Calculated properties

LaInTe2 (space group R-3m, No. 166)
functional: r2SCAN+rVV10
unit cell volume (hexagonal axes): 439.7 Å³
number of atoms in the cell: 12

SrCa2CdO4 (space group Cmmm)
functional: r²SCAN
unit cell volume: 229.9 Å³
number of atoms in the cell: 16

Mg3Cu2Tl (space group P4/mmm, No. 123)
functional: PET-OMAD-S (machine-learned potential)
unit cell volume (Z = 1): 107.5 Å³

L12 FeNi3
functional: PBEsol
unit cell volume: 42.38 Å³
number of atoms in the cell: 4
volume per atom: 10.60 Å³

Ga4BAs5 (space group I-4m2, No. 119)
functional: PBEsol
unit cell volume (20 atoms): 413.0 Å³
volume per atom: 20.65 Å³

Ba2PdTe (space group R-3m)
functional: r2SCAN+rVV10
unit cell volume (hexagonal axes): 460.4 Å³
number of formula units Z: 3

ordered In2Sb0.5As2.5 (space group Imm2, No. 44)
functional: HSE06
unit cell volume: 595.2 Å³
number of atoms in the cell: 20
volume per atom: 29.76 Å³

BiRhBr (space group P21/c, No. 14)
functional: r2SCAN+rVV10
unit cell volume: 281.3 Å³
number of atoms in the cell: 12

TaSnSe2 (space group P-6m2, No. 187)
functional: r²SCAN
unit cell volume: 94.38 Å³
number of formula units Z: 1

Ac2FeGaO6 (space group C2/m, No. 12)
functional: HSE06
unit cell volume: 248.6 Å³
number of atoms in the cell: 20

CaCl2F2 (space group C2/m, No. 12)
functional: r2SCAN+rVV10
unit cell volume: 190.9 Å³
number of formula units Z: 2

NaLuS2 (space group R-3m)
functional: r²SCAN
unit cell volume (hexagonal axes): 259.0 Å³
number of atoms in the cell: 12